Calculated properties

compound & theory & remark & result & measured \\
\hline
Pm-3n W(111) on P4/ncc Sr3SiO5(101) & r2SCAN+rVV10 with HSE06 band edges & this method failed a lab check: a barrier's change between two metals on one substrate & n-type barrier height 1.80 eV; p-type barrier height 3.81 eV & - \\
rhombohedral PdCoO$_2$(01$\bar{1}$5) contact to rhombohedral MgCN$_2$(11$\bar{2}$0) & r2SCAN+rVV10 with HSE06 band edges & this method failed a lab check: a barrier's change between two metals on one substrate & n-type barrier height 2.58 eV; p-type barrier height 2.45 eV & - \\
PdCu on AlN(000-1) & r2SCAN with HSE06 band edges & this method failed its lab check & n-type barrier height 4.09 eV; p-type barrier height 1.51 eV & - \\
Sb(0001) on HfO2(−111) (baddeleyite structure) & r2SCAN+rVV10 with HSE06 band edges & - & n-type barrier height 2.01 eV & - \\
P-3m1 NiTe2(0001) on Cccm SrGa2Te4(110), fit 2 & r2SCAN+rVV10 with HSE06 band edges & this method failed a lab check: a barrier's change between two metals on one substrate & n-type barrier height 0.158 eV; p-type barrier height 0.689 eV & - \\
ErSb on an AlGaAs$_2$(110) substrate & r2SCAN with HSE06 band edges & this method failed a lab check: a barrier's change between two contacts on one III–V crystal; this method failed a lab check: a barrier's change between two nitrides or other such compounds on Si or Ge; 4f levels left out & n-type barrier height 0.97 eV; p-type barrier height 0.77 eV & - \\
Pnma Co2Si(001) on P21/m V2O5(001) & r2SCAN+rVV10 with HSE06 band edges & this method failed a lab check: a barrier's change between two metals on one substrate & n-type barrier height 0.33 eV; p-type barrier height 2.51 eV & - \\
Cu(001) on SiO2(110) (rutile structure) & r2SCAN+rVV10 with HSE06 band edges & - & n-type barrier height 3.42 eV & Cu on SiO2 (amorphous): Schottky barrier for electrons 3.85 eV (film, thermal oxide on (100) Si, internal photoemission) \\